Simulation summary

PBEsol gives SrPt3B [P4mm] a conventional cell volume of 80.76 Å³ and a number of atoms in the cell of 5.

r2SCAN gives sodium bismuth tungstate (NaBiW2O8) [C2/m] a unit cell volume of 644.2 Å³ and a number of formula units Z of 4.

PBE0 gives KCaBN2 [I-4m2] a conventional cell volume (10 atoms) of 207.3 Å³.

MACE-MPA-0 (machine-learned potential) gives HfNbAsP [P-6m2] a conventional cell volume (Z = 2) of 143.2 Å³ and a volume per atom of 17.90 Å³.

rev-vdW-DF2 predicts that SrZnSi [P63/mmc] has a unit cell volume (Z = 2) of 142.9 Å³ and a volume per atom of 23.81 Å³.

HSE06 gives TlHHfF6 [P1] a conventional cell volume of 178.3 Å³, a number of formula units Z of 1 and a volume per atom of 19.82 Å³.

r²SCAN-L gives ZrTiC2 [P-3m1] a conventional cell volume (8 atoms) of 92.53 Å³ and a volume per atom of 11.57 Å³.

r2SCAN predicts that BaCa2Sb2 [P-3m1] has a conventional cell volume (Z = 1) of 196.2 Å³.

r2SCAN gives Ba4CaO4 [I4/m] a unit-cell volume of 408.8 Å³, a number of atoms in the cell of 18 and a volume per atom of 22.71 Å³.

r2SCAN predicts that PrYFe4 [F-43m] has a volume of the unit cell (Z = 4) of 412.1 Å³.

r2SCAN predicts that LiAgTlAlS4 [I-4] has a unit cell volume (16 atoms) of 358.5 Å³.

MACE-MPA-0 (machine-learned potential) gives Ta3Nb5Co8 [Cm] a unit cell volume (32 atoms) of 459.1 Å³.